First-principles data

According to rVV10, TaSnSSe₃ (P3m1, #156) has a wavenumber of the lowest-lying optical phonon at the Brillouin zone centre (negative if imaginary) of 22.53 cm-1.
According to DFT (r2SCAN), NaMgHgF5 (C2/c) has a magnitude of the Mg quadrupole coupling constant of 3.34 MHz and a highest-frequency Mg NQR line of 0.950 MHz.
At the DFT (r2SCAN) level, Ca3Ru2Ge4 (C2/m) (remark: metallic, and in good metals electrons carry most of the heat) shows a ratio of bulk to shear moduli (K/G) of 1.90, a longitudinal wave velocity of 4.77 km s⁻¹, a transverse sound velocity of 2.65 km s⁻¹, an average sound velocity of 2.95 km s⁻¹, a Debye temperature of 320 K and a κ_min of 0.74 W/(m·K).
According to r²SCAN + spin-orbit coupling, holes in Ba2SrTe3 (P-3m1) has a maximum power factor per unit relaxation time (PF/τ) at 300 K of 6.1 ×10¹⁰ W/(m K² s).
At the DFT (LDA) level, Al₃PAs₂ (P3m1, #156) shows a calculated lowest direct bandgap of 2.171 eV.
At the DFT (r2SCAN) level, Mg₂CdZnTe₄ (Cm, #8) shows an effective mass of electrons of 0.17 m_0.
According to r²SCAN+rVV10 with HSE06 band edges, the BeO (101̄0)/Sb (0001) interface has an n-type Schottky barrier height of 5.14 eV.
According to DFT (r2SCAN), the (101̄0) face of Pt₂ZnAl₂ (P3̄m1, #164) (outermost layer half a plane of Zn, subsurface PtAl) has an E_surf of 1.45 J/m^2.
At the r²SCAN and HSE06 level, Gd₂HfO₅ (Cmcm, #63) shows a centre of the most intense infrared absorption band of 379 cm-1, an IR intensity of the most intense mode of 2161 km/mol, a total IR intensity of 7432 km/mol and a highest LO frequency of the IR-active modes of 758 cm-1.
According to DFT (r2SCAN), U3Al2Si3 (I4cm) has a V_zz at the Al nucleus of 1.03 ×10²¹ V/m², a η_Q(Al) of 0.64, a magnitude of the Al quadrupole coupling constant of 3.64 MHz and a highest-frequency Al NQR line of 1.02 MHz.
According to HSE06+D3, AsNS₂Cl₆ (Immm, #71) has a volumetric mass density of 2.348 g/cm^3, a mean nearest-neighbour distance of 2.015 Å, a lattice parameter a of 7.059 Å, a cell parameter along the b axis of 7.819 Å, a lattice parameter c of 9.372 Å and a mean bond length between the As site and its 6 nearest neighbours of 2.248 Å.
According to r²SCAN + spin-orbit coupling, electrons in ZnGaAlTe₃Se (P1, #1) has a maximum S²σ/τ at 300 K for abs(S) ≥ 100 μV/K of 2.8 ×10¹⁰ W/(m K² s) and a maximum S²σ/τ at 600 K for abs(S) ≥ 100 μV/K of 15 ×10¹⁰ W/(m K² s).
At the hybrid DFT (HSE06) level, hydrogen replacing oxygen (H_O) in a-O₆₀Zn₂₀Sn₂₀ (site average) (remark: this method missed its lab check; a learned potential made the glass; only 2 of 6 sites gave a value) shows a vertical level position in the gap measured from E_V, charge change 0 to +1 of 1.32 eV and an E_c − E_vert(0→+1) of 1.11 eV.
According to DFT (r2SCAN), Rb₃La₂YO₆ (C2/m, #12) has a DOS effective mass m_d* of the conduction band of 1.2 m_0, an effective density of states for electrons at T = 300 K of 3.5e+19 per cm³, an energy separation between the two lowest conduction bands of 0.66 eV, a valence-band hole effective mass of 3.5 m_0, a hole DOS effective mass of 6.2 m_0 and a valence band effective density of states N_v at 300 K of 3.8e+20 per cm³.
According to DFT (r2SCAN), Sr₆CdHf(BO₃)₆ (R3̄, #148) has a magnetic moment per atom of 0.00 Bohr magnetons per atom.
At the r²SCAN+rVV10 level, Ba₃AsN (Pnma, #62) shows an energy above the ground-state hull of 26 meV atom⁻¹, an E_coh of 3.95 eV atom⁻¹ and a volumetric mass density of 5.38 g/cm^3.